Gd2.167Y0.833GaO6 (Cmc2_1), substitutionally disordered alloy by hybrid DFT (HSE06) -> calculated energy band gap 5.28 eV
BaMnBiF (P4/nmm) by hybrid DFT (HSE06) -> calculated energy band gap 1.42 eV